## tetragonal CdCo2P2 in I4/mmm
HSE06 results
atomic volume: 12.9 Å^3/atom

## monoclinic Fe8In2Si in C2/m
r2SCAN results
atomic volume: 13.4 Å^3/atom

## orthorhombic Cd2N in Pbcn
HSE06 results
atomic volume: 17.0 Å^3/atom

## orthorhombic Ca2NaO4Sc in Cmmm
r2SCAN results
atomic volume: 12.8 Å^3/atom

## orthorhombic N6WZr3 in Cmc21
HSE06 results
atomic volume: 12.4 Å^3/atom

## rhombohedral Br6InLiSr2 in R3
r2SCAN+rVV10 results
atomic volume: 33.9 Å^3/atom

## hexagonal ErPt5 in P6/mmm
MACE-MPA-0 (machine-learned potential) results
atomic volume: 18.3 Å^3/atom

## orthorhombic Cl2O4PbSb2Sr in Amm2
PBEsol results
atomic volume: 18.4 Å^3/atom

## HfTi4In5 in P4/mmm
r2SCAN results
atomic volume: 19.7 Å^3/atom

## Ni3Sn2 in R-3m
r2SCAN results
atomic volume: 15.4 Å^3/atom

## CsCu2ICl2 in P21/m
r2SCAN+rVV10 results
atomic volume: 27.5 Å^3/atom

## monoclinic C4O3Y8 in C2/m
r2SCAN results
atomic volume: 16.6 Å^3/atom

## tetragonal MnNiS2 in P-4m2
r2SCAN+rVV10 results
atomic volume: 16.0 Å^3/atom

## Cu2IBr in I-42d
r2SCAN+rVV10 results
atomic volume: 24.4 Å^3/atom

## hexagonal BiPd2Te in P-6m2, ε_[1-100] = -2.4%, uniaxial
r2SCAN results
atomic volume: 22.1 Å^3/atom

## PdAuZn2 in Pmma
r2SCAN results
atomic volume: 14.8 Å^3/atom